DFT results

When MoNb5Co4Ni2 (Imm2) is calculated with PET-OMat-S (machine-learned potential), the unit cell volume is 342.9 Å³ and the number of atoms in the cell is 24. When Ga5AlP6 (P3m1) is calculated with PET-OMAD-S+D3(BJ) (machine-learned potential), the unit cell volume is 235.4 Å³ and the number of formula units Z is 1. When AuSbF8 (P-1) is calculated with r2SCAN+rVV10, the unit cell volume (20 atoms) is 283.2 Å³. When Ta2V2GeSi7 (Imm2) is calculated with DFT-PBE, the unit cell volume (24 atoms) is 340.5 Å³ and the volume per atom is 14.19 Å³. We ran DFT-r2SCAN on Ti3CdC2 MAX phase and found that its unit cell volume (12 atoms) is 160.1 Å³. We ran r2SCAN+rVV10 on RbInZrBr6 (R3) and found that its unit cell volume (hexagonal axes) is 880.7 Å³ and its number of atoms in the cell is 27. When SrPdCuAsSb (P4/nmm) is calculated with DFT-PBEsol, the unit cell volume is 204.3 Å³ and the number of atoms in the cell is 10. When LaNi2SbAs (Cmcm) is calculated with DFT-HSE06, the unit cell volume (20 atoms) is 371.6 Å³. When cubic fluorite SnO2 is calculated with MS2, the unit cell volume (12 atoms) is 129.6 Å³. When MgCdTe2 (P-4m2) is calculated with DFT-r2SCAN, the unit cell volume is 137.9 Å³, the number of atoms in the cell is 4 and the volume per atom is 34.46 Å³. We ran PBE+D3(BJ) on Cd2Cl3Br (P3m1) and found that its unit cell volume is 156.2 Å³ and its number of formula units Z is 1. We ran DFT-r2SCAN on CaPt2ZnSn (P4/nmm) and found that its unit cell volume is 202.6 Å³ and its number of formula units Z is 2. We ran DFT-r2SCAN on Cu2Cr3TaS8 (Pm) and found that its unit cell volume is 251.3 Å³, its number of atoms in the cell is 14 and its volume per atom is 17.95 Å³. We ran r2SCAN+rVV10 on WMo2Te2S4 (P3m1) and found that its unit cell volume is 188.5 Å³ and its number of atoms in the cell is 9. When WNiAl2 (Fm-3m) is calculated with DFT-PBE, the unit cell volume (16 atoms) is 222.9 Å³ and the volume per atom is 13.93 Å³. When Y2TaNbO8 (P-1) is calculated with SevenNet-0+D3(BJ) (machine-learned potential), the unit cell volume is 160.0 Å³ and the number of formula units Z is 1.